According to PBE, FeB-type TiSi in Pnma has a conventional cell volume (8 atoms) of 119.3 Å³.
According to r²SCAN+D3, cubic niobium carbide has a conventional cell volume (Z = 4) of 89.04 Å³.
At the PET-OMat-S+D3(BJ) (machine-learned potential) level, In₂S₄Te in C2/m, #12 shows a conventional cell volume of 355.6 Å³ and a number of formula units Z of 2.
At the r²SCAN+rVV10 level, chalcopyrite silver gallium selenide shows a conventional cell volume (16 atoms) of 391.7 Å³.
According to r²SCAN+rVV10, As₂CuSb in I4̄2d, #122 has a conventional cell volume (16 atoms) of 381.9 Å³.
At the r²SCAN level, F₅MgNi in C2/c, #15 shows a conventional cell volume of 634.5 Å³ and a number of formula units Z of 8.
At the HSE06 level, AlAu₂Ca in P6₃/mmc, #194 shows a conventional cell volume (8 atoms) of 168.2 Å³.
At the r²SCAN level, Ge₂Si₇Sn₃ in P3m1, #156 shows a conventional cell volume (12 atoms) of 288.0 Å³.
At the PBEsol level, CoPt₂W in Cmcm, #63 shows a conventional cell volume of 221.6 Å³ and a number of atoms in the cell of 16.
According to PBE, YCoO3 in Pnma has a conventional cell volume of 209.6 Å³, a number of atoms in the cell of 20 and a volume per atom of 10.48 Å³.
According to LDA, LiTaPtZn in F-43m has a conventional cell volume of 221.9 Å³ and a number of formula units Z of 4.
At the r²SCAN+U level, NbO₈V₃ in Cm, #8 shows a conventional cell volume of 292.3 Å³ and a number of atoms in the cell of 24.